Calculated properties

When LuCu3ZnS4 in Pmc21 is calculated with r2SCAN, the unit cell volume is 318.4 Å³, the number of atoms in the cell is 18 and the volume per atom is 17.69 Å³.
We ran PBEsol on cubic TaSi3Ge4 in P-43m and found that its unit cell volume (Z = 1) is 180.8 Å³.
When ZrSnTe in P4/nmm is calculated with MACE-MPA-0 (machine-learned potential), the unit cell volume (6 atoms) is 146.6 Å³.
When BaCoGa2 in Cmcm is calculated with r2SCAN, the unit cell volume (Z = 4) is 363.0 Å³ and the volume per atom is 22.69 Å³.
When rhombohedral TaCu3Se3S in R3m is calculated with r2SCAN, the unit cell volume (hexagonal axes, 24 atoms) is 533.2 Å³ and the volume per atom is 22.22 Å³.
We ran r2SCAN+rVV10 on Ca2I3Br in P-3m1 and found that its unit cell volume is 463.6 Å³, its number of formula units Z is 2 and its volume per atom is 38.63 Å³.
When orthorhombic V3TiO8 in Cmmm is calculated with CHGNet 0.3.0 (machine-learned potential), the unit cell volume is 249.8 Å³ and the number of formula units Z is 2.
When A15 Nb3Sn in Pm-3n is calculated with PBE, the unit cell volume (8 atoms) is 149.7 Å³ and the volume per atom is 18.71 Å³.
We ran vdW-DF2 on monoclinic Ni3PtSiGe3 in Pm and found that its unit cell volume is 128.9 Å³, its number of formula units Z is 1 and its volume per atom is 16.11 Å³.
We ran r2SCAN+rVV10 on orthorhombic FeSr3BaO5 in Pmmm and found that its unit cell volume (20 atoms) is 331.0 Å³.
We ran r2SCAN on monoclinic La4SiSb in C2/c and found that its unit cell volume (24 atoms) is 755.8 Å³ and its volume per atom is 31.49 Å³.
We ran BLYP on Ga4In in C2/m (remark: doubtful: it relaxed to a cell whose proportions differ from the given one's by over 8%) and found that its unit cell volume is 256.6 Å³ and its number of formula units Z is 2.
When rhombohedral SnMg2GeO6 in R3 is calculated with PBE, the unit cell volume (hexagonal axes) is 323.5 Å³, the number of atoms in the cell is 30 and the volume per atom is 10.78 Å³.
When cubic HfCu3LiSe4 in P-43m is calculated with r2SCAN, the unit cell volume (9 atoms) is 194.7 Å³.
We ran PET-OMat-S (machine-learned potential) on hexagonal W2NbTa3C6 in P-62m and found that its unit cell volume is 135.0 Å³ and its number of atoms in the cell is 12.
We ran PBEsol on Ta5Ru in C2/m and found that its unit cell volume (12 atoms) is 201.8 Å³.
We ran r2SCAN on monoclinic TaZrSi3C5 in Cm and found that its unit cell volume is 243.8 Å³ and its number of formula units Z is 2.
We ran r2SCAN+D3(BJ) on 1T-tantalum disulfide and found that its unit cell volume is 58.03 Å³ and its number of atoms in the cell is 3.
We ran r2SCAN on orthorhombic PtCaSr in Pnma and found that its unit cell volume (Z = 4) is 340.3 Å³.
When CuInGeS4 in I-4 is calculated with LDA, the unit cell volume (14 atoms) is 292.6 Å³ and the volume per atom is 20.90 Å³.
We ran PBEsol on BaAl2Te4 in I422 and found that its unit cell volume (Z = 2) is 475.7 Å³ and its volume per atom is 33.98 Å³.
When trigonal Al4GaInP6 in P3m1 is calculated with PET-OMat-S (machine-learned potential), the unit cell volume (12 atoms) is 260.8 Å³ and the volume per atom is 21.73 Å³.
When tetragonal PdMn4 in I4/mmm is calculated with r2SCAN, the unit cell volume is 148.2 Å³ and the number of atoms in the cell is 10.
When rhombohedral NaScF4 (sodium scandium tetrafluoride) in R-3m is calculated with PBE, the unit cell volume (hexagonal axes, 18 atoms) is 228.0 Å³.